[r²SCAN+rVV10 with HSE06 band edges] AlInP2 (100) [zincblende (110)]/PbZrO3 (001): valence band offset ΔEv (positive if lower in PbZrO3) = 2.32 eV, conduction band offset ΔEc (positive if lower in PbZrO3) = 0.97 eV
[r²SCAN+rVV10 with HSE06 band edges] cubic C (100)/AgYTe2 (001): valence band offset ΔEv (positive if lower in AgYTe2) = -0.56 eV, conduction band offset ΔEc (positive if lower in AgYTe2) = 3.30 eV
[r²SCAN+rVV10 with HSE06 band edges] P42/mmc PtS(101) on P212121 ZnO2H2(001): valence band offset ΔEv (positive if lower in ZnO2H2) = 2.05 eV, conduction band offset ΔEc (positive if lower in ZnO2H2) = -1.30 eV
[r²SCAN+rVV10 with HSE06 band edges] SiGe (110)/HfSiO4 (101): valence band offset ΔEv (positive if lower in HfSiO4) = 3.04 eV, conduction band offset ΔEc (positive if lower in HfSiO4) = -3.24 eV
[r²SCAN+rVV10 with HSE06 band edges] tetragonal ZrO2 (001)/RbI (100): valence band offset ΔEv (positive if lower in RbI) = -1.60 eV, conduction band offset ΔEc (positive if lower in RbI) = -0.51 eV
[r²SCAN+rVV10 with HSE06 band edges] cubic CsPbBr3 (100)/AlSb (110): valence band offset ΔEv (positive if lower in AlSb) = -0.746 eV, conduction band offset ΔEc (positive if lower in AlSb) = -1.28 eV
[r²SCAN+rVV10 with HSE06 band edges] ZnSnO3 (11-20)/cubic GaN (110): valence band offset ΔEv (positive if lower in GaN) = -1.03 eV, conduction band offset ΔEc (positive if lower in GaN) = -0.89 eV
[r²SCAN+rVV10 with HSE06 band edges] AlGaN2 (100) [wurtzite (11-20)]/Sr3V2O8 (01-12): valence band offset ΔEv (positive if lower in Sr3V2O8) = 1.47 eV, conduction band offset ΔEc (positive if lower in Sr3V2O8) = 0.63 eV
[r²SCAN+rVV10 with HSE06 band edges] MgCl2 (0001)/PtS2 (0001): valence band offset ΔEv (positive if lower in PtS2) = -3.10 eV, conduction band offset ΔEc (positive if lower in PtS2) = 2.70 eV
[r²SCAN+rVV10 with HSE06 band edges] YOF (0001)/ScAlN2 (010) [wurtzite (10-10)]: valence band offset ΔEv (positive if lower in ScAlN2) = -2.93 eV, conduction band offset ΔEc (positive if lower in ScAlN2) = -0.48 eV
[r²SCAN+rVV10 with HSE06 band edges] SnO (001)/Bi2SiO5 (100): valence band offset ΔEv (positive if lower in Bi2SiO5) = 2.91 eV, conduction band offset ΔEc (positive if lower in Bi2SiO5) = -0.587 eV
[r²SCAN+rVV10 with HSE06 band edges] ZrS2 (0001)/SnSe2 (0001): valence band offset ΔEv (positive if lower in SnSe2) = -0.57 eV, conduction band offset ΔEc (positive if lower in SnSe2) = -0.17 eV
[r²SCAN+rVV10 with HSE06 band edges] hexagonal GaN (11-20)/Al6Ge5 (10-11): valence band offset ΔEv (positive if lower in Al6Ge5) = -1.86 eV, conduction band offset ΔEc (positive if lower in Al6Ge5) = 0.536 eV
[r²SCAN+rVV10 with HSE06 band edges] InGaSb2 (100) [zincblende (110)]/Ca2AsI (10-14), lattice match 2: valence band offset ΔEv (positive if lower in Ca2AsI) = 0.787 eV, conduction band offset ΔEc (positive if lower in Ca2AsI) = -1.20 eV
[r²SCAN+rVV10 with HSE06 band edges] Sc2O2S (0001)/tetragonal HfO2 (101): valence band offset ΔEv (positive if lower in HfO2) = 1.58 eV, conduction band offset ΔEc (positive if lower in HfO2) = -1.48 eV
[r²SCAN+rVV10 with HSE06 band edges] ZrS2 (0001)/Ag2SiS3 (10-1): valence band offset ΔEv (positive if lower in Ag2SiS3) = -0.71 eV, conduction band offset ΔEc (positive if lower in Ag2SiS3) = -1.55 eV